With optB88-vdW, we obtain for monoclinic Mn2BiS [C2/m, No. 12] (remark: another spin order may be lower) a magnetic moment of 8.24 μB per formula unit.
Calculations on monoclinic Na3Al(HPO4)(PO4)(OH) [C2/m, No. 12] with r²SCAN yield a total spin moment of 0.00 μB/formula unit.
With r²SCAN, we obtain for orthorhombic WV2C3 [Amm2, No. 38] (remark: another spin order may be lower) a net moment of 1.37 μB/formula unit.
Calculations on Ru3PtNi2 [P3m1] with PBEsol+SOC (remark: another spin order may be lower) yield a net magnetic moment of 1.02 μB/formula unit.
Calculations on orthorhombic ScHf2N2 [Immm, No. 71] with r²SCAN yield a magnetic moment of 0.00 μB/formula unit.
With r²SCAN+rVV10, we obtain for rock-salt BaSe [Fm-3m] a magnetic moment of 0.00 μB per formula unit.
Calculations on hexagonal LiCoP [P-62m, No. 189] with r²SCAN+rVV10 yield a total magnetic moment of 0.00 μB/formula unit.
With r²SCAN0, we obtain for Ba24Si7O36(PO4) [I-4m2] a total magnetic moment per formula unit of 0.00 μB.
With PBEsol, we obtain for monoclinic ReSb2O5 [C2, No. 5] a magnetic moment of 0.00 μB per formula unit.
With r²SCAN+rVV10, we obtain for tetragonal Ce2CdN2Se2 [P4_2/nmc, No. 137] a magnetic moment per formula unit of 0.00 μB.
Calculations on Cs2Co2O3 [Pnma] with r²SCAN yield a total magnetic moment of 0.00 μB per formula unit.
With r²SCAN, we obtain for LiZr2P2N [P-3m1] a net moment of 0.00 μB/formula unit.
With r²SCAN, we obtain for orthorhombic lead metasilicate [Pna2_1, No. 33] a total magnetic moment of 0.00 μB per formula unit.
With PBE+D3(BJ), we obtain for Sn3CuO4 [P4mm] (remark: another spin order may be lower) a net magnetic moment of 0.81 μB per formula unit.
Calculations on orthorhombic CoAgMgSb [Pmn2_1, No. 31] with PBEsol yield a magnetic moment per formula unit of 0.00 μB.
Calculations on orthorhombic CaBi2O6 [Pnma, No. 62] with r²SCAN yield a total magnetic moment of 0.00 μB per formula unit.
With vdW-DF-cx, we obtain for trigonal Sr2ZrN2 [P-3m1, No. 164] a total magnetic moment per formula unit of 0.00 μB.
With r²SCAN, we obtain for tetragonal AuPb3 [I-42m, No. 121] a total magnetic moment per formula unit of 0.00 μB.
Calculations on orthorhombic NH4PbBr3 [Pnma, No. 62] with r²SCAN+rVV10 yield a net magnetic moment of 0.00 μB/formula unit.
Calculations on orthorhombic LiAu5 [Cmmm, No. 65] with r²SCAN yield a total spin moment of 0.00 μB/formula unit.
Calculations on rutile CrO2 [P42/mnm] with LDA yield a total spin moment of 2.00 μB/formula unit.
With r²SCAN+U, we obtain for CsFeO2 [Ima2] a magnetic moment of 0.00 μB per formula unit.
Calculations on HgHfF6 [R-3] with HSE06 yield a net moment of 0.00 μB/formula unit.
With HSE06, we obtain for tetragonal calcium titanium oxide [I4/mcm, No. 140] a total spin moment of 0.00 μB per formula unit.
Calculations on trigonal Pt2Bi3Te [P3m1, No. 156] with r²SCAN yield a total magnetic moment of 0.00 μB/formula unit.
Calculations on triclinic LaMnO(AsO4) [P-1, No. 2] with r²SCAN yield a total magnetic moment per formula unit of 0.00 μB.
With r²SCAN, we obtain for Sc6TaVO2 [Fm-3m] (remark: another spin order may be lower) a total magnetic moment of 3.10 μB per formula unit.
Calculations on monoclinic Cd2V4O9F2 [Cm, No. 8] with r²SCAN (remark: another spin order may be lower) yield a net moment m per formula unit of 4.01 μ_B.
With PBE, we obtain for tetragonal TaV2Ga2 [P4/mbm, No. 127] a magnetic moment per formula unit of 0.00 μB.
Calculations on tetragonal Ba4Ca2Bi3 [I4/mmm, No. 139] with r²SCAN yield a total spin moment of 0.30 μB per formula unit.
Calculations on MgRh2Bi [Fm-3m] with r²SCAN yield a net magnetic moment of 0.87 μB/formula unit.
Calculations on orthorhombic BaNi(SeO3)2 [Pnma, No. 62] with r²SCAN+U yield a magnetic moment per formula unit of 0.00 μB.